Computed values

Calculations on In₅As₃Sb₂ (I4̄m2) with GGA-PBEsol yield a cell volume (20 atoms) of 614.5 Å³ and a volume per atom of 30.72 Å³.

With GGA-PBEsol, we obtain for tetragonal SiS2 (I-42d) a cell volume (12 atoms) of 260.2 Å³ and a volume per atom of 21.69 Å³.

With PET-MAD-S 1.6 (machine-learned potential), we obtain for fluorite-type BaBr₂ a unit cell volume of 460.3 Å³ and a number of atoms in the cell of 12.

With PET-OMat-S (machine-learned potential), we obtain for HfScTa₂Ga₂ (Imma) a volume of the conventional unit cell of 462.1 Å³ and a number of atoms in the cell of 24.

With r²SCAN, we obtain for BaAgCuSiTe₄ (I4̄) a unit-cell volume of 497.4 Å³ and a number of atoms in the cell of 16.

Calculations on Mg₂ZrTiO₆ (P2₁/c) with r²SCAN yield a conventional cell volume of 212.7 Å³, a number of formula units Z of 2 and a volume per atom of 10.63 Å³.

With GGA-PBEsol, we obtain for In₂Sn (C2/m) a volume of the conventional unit cell (Z = 4) of 311.3 Å³ and a volume per atom of 25.94 Å³.

With r²SCAN, we obtain for NaLiPbGeCl₆ (R3) a unit cell volume (hexagonal axes) of 805.8 Å³ and a number of formula units Z of 3.

With r²SCAN+SOC, we obtain for InGeGaTe₃ (Fmm2) a volume of the unit cell of 677.4 Å³ and a number of atoms in the cell of 24.

Calculations on FrKLaAgCl₆ (F4̄3m) with TM yield a unit cell volume of 1277 Å³ and a number of formula units Z of 4.

With r²SCAN+D4, we obtain for HgTe (P3221) a unit-cell volume (6 atoms) of 188.8 Å³.

Calculations on Mg₂Cd (Fm3̄m) with PET-OMAD-S (machine-learned potential) yield a unit-cell volume of 298.7 Å³ and a number of formula units Z of 4.

Calculations on Rh4NiFe5 (P3m1) with PET-OMat-S (machine-learned potential) yield a volume of the unit cell of 124.0 Å³, a number of formula units Z of 1 and a volume per atom of 12.40 Å³.

Calculations on rock-salt NaBr with RPBE yield a unit cell volume of 238.3 Å³ and a number of formula units Z of 4.

With rigid-ion Morse (force field), we obtain for rutile SnO2 (P42/mnm) a unit cell volume of 71.80 Å³ and a number of formula units Z of 2.

Calculations on Sc₄Sb₃AsSe₈Te₄ (R3m) with PET-OMAD-S+D3(BJ) (machine-learned potential) yield a cell volume V (hexagonal axes) of 1449 Å³ and a number of formula units Z of 3.

Calculations on K₃DyY₂O₆ (C2/m) with r²SCAN yield a volume of the unit cell of 384.2 Å³ and a number of formula units Z of 2.

Calculations on HfTiSi2 (Pmmm) with r²SCAN yield a cell volume V of 63.47 Å³ and a number of formula units Z of 1.

With r²SCAN+rVV10, we obtain for NaPbBiSe₃ (Pm) a unit-cell volume (12 atoms) of 327.7 Å³.

Calculations on NaCaVO4 (Cmcm) with r²SCAN yield a cell volume V (Z = 4) of 387.5 Å³ and a volume per atom of 13.84 Å³.

Calculations on ScRe₂Os₂B₃C₂ (P6₃/mmc) with r²SCAN yield a unit cell volume (20 atoms) of 210.4 Å³.

Calculations on K₂NpO₂Br₄ (C2/m) with r²SCAN+rVV10 yield a cell volume (18 atoms) of 501.5 Å³.

With r²SCAN, we obtain for Y₂Fe₆Co₉Ni₂ (R3̄m) a conventional cell volume (hexagonal axes) of 738.7 Å³, a number of atoms in the cell of 57 and a volume per atom of 12.96 Å³.

Calculations on TaBeB (P6̄m2) with GGA-PBEsol yield a cell volume V of 29.28 Å³ and a number of atoms in the cell of 3.